DFT results

At the r2SCAN+rVV10 level, CaMgO2 (calcium magnesium oxide) (C2/m) shows a cell volume (64 atoms) of 736.0 Å³.

At the DFT (r2SCAN) level, Mn3IrSn (P213) shows a unit cell volume (20 atoms) of 330.4 Å³.

According to DFT-PBE, CaIr2O6 (P-31m) has a cell volume V (Z = 1) of 119.2 Å³.

According to DFT (r2SCAN), CuHgPtO4 (copper mercury platinum oxide) (Imma) has a unit cell volume (Z = 4) of 350.6 Å³.

According to DFT-PBEsol, Pd2AuSn (Pmmm) has a unit-cell volume of 263.8 Å³ and a number of atoms in the cell of 16.

According to DFT (r2SCAN), Lu3YN4 (lutetium yttrium nitride) (R-3m) has a unit cell volume (hexagonal axes, 24 atoms) of 326.9 Å³.

At the PET-OMat-S (machine-learned potential) level, hcp Ir (P63/mmc) shows a unit cell volume of 29.13 Å³ and a number of atoms in the cell of 2.

At the PET-MAD-S 1.6 (machine-learned potential) level, Ba8CaSe3Te6 (P31m) shows a volume of the unit cell (Z = 1) of 716.8 Å³ and a volume per atom of 39.82 Å³.

According to MACE-MPA-0 (machine-learned potential), Sn4GeSe5 (R-3m) has a unit cell volume (hexagonal axes, 30 atoms) of 796.5 Å³.

At the DFT (r2SCAN) level, Mg32TeSe25S6 (P3m1) shows a conventional cell volume (64 atoms) of 1650 Å³ and a volume per atom of 25.78 Å³.

According to DFT (r2SCAN), LiInOTe (Pmm2) (remark: doubtful: it relaxed to a cell whose proportions differ from the given one's by over 8%) has a cell volume of 84.43 Å³ and a number of atoms in the cell of 4.

At the DFT (r2SCAN) level, FrCsRb2Pt2H4 (Amm2) shows a cell volume (20 atoms) of 505.6 Å³ and a volume per atom of 25.28 Å³.

According to DFT (r2SCAN), Mn4Ni5Sb4 (manganese nickel antimonide) (P-43m) has a volume of the unit cell of 209.0 Å³ and a number of formula units Z of 1.

According to DFT-PBE, GaInN2 (R3m) has a cell volume V (hexagonal axes) of 167.0 Å³ and a number of formula units Z of 3.

At the DFT (r2SCAN) level, KAgFeTe2 (Cmme) shows a cell volume V of 579.4 Å³, a number of formula units Z of 4 and a volume per atom of 28.97 Å³.

At the DFT (r2SCAN) level, TaNb3P4 (tantalum niobium phosphide) (C2) shows a unit cell volume of 254.0 Å³ and a number of formula units Z of 2.

According to PET-MAD-S 1.6 (machine-learned potential), Al3InP2Sb2 (Fmm2) has a unit-cell volume of 829.2 Å³ and a number of formula units Z of 4.

At the TPSSh level, chalcopyrite AgAlS2 shows a unit-cell volume (16 atoms) of 342.6 Å³.

At the r2SCAN+rVV10 level, BiMnSe2Cl (C2/m) shows a cell volume (20 atoms) of 495.2 Å³.

According to MACE-MPA-0 (machine-learned potential), Cu2CoSnS4 (copper cobalt tin sulfide) (Fmm2) has a unit cell volume (Z = 4) of 623.9 Å³.

At the DFT (r2SCAN) level, LaLuN2 (lanthanum lutetium nitride) (R-3m) shows a unit cell volume (hexagonal axes) of 189.8 Å³, a number of formula units Z of 3 and a volume per atom of 15.82 Å³.

At the hybrid DFT (HSE06) level, HfCo5 (Cmmm) (remark: doubtful: the cell isn't fully relaxed) shows a volume of the conventional unit cell of 160.0 Å³, a number of formula units Z of 2 and a volume per atom of 13.34 Å³.

At the PET-OMAD-S (machine-learned potential) level, ScTe (F-43m) shows a cell volume (8 atoms) of 264.9 Å³.

According to RPBE, simple cubic As has a volume of the unit cell (1 atom) of 20.82 Å³ and a volume per atom of 20.82 Å³.